Simulation summary

Task: estimate the r2SCAN+rVV10 result for the 237Np nuclear gamma resonance (NGR) spectrum of Zn2NpI8 [C2/m].
Answer: Np isomer shift relative to NpAl2 3 mm/s

Q: What does r²SCAN give for the 237Np nuclear gamma resonance (NGR) spectrum of Cs3Rb2NpF9 [P-3m1]?
A: The Np isomer shift relative to NpAl2 is -7 mm/s.